Calculated properties

| Formula | Symmetry | Theory | Result |
|---|---|---|---|
| Sn4Ag3CaSr2 | P-4m2, #115 | DFT-r2SCAN | reflectance (450 nm) 48 %; reflectance (550 nm) 51 %; reflectance (633 nm) 56 %; reflectance (650 nm) 58 % |
| praseodymium(II) oxide (PrO) | Fm-3m, #225 | DFT-r2SCAN | colour CIELAB (L*) 92; colour CIELAB (a*) 1; colour CIELAB (b*) 8; colour CIELAB (C*) 8 |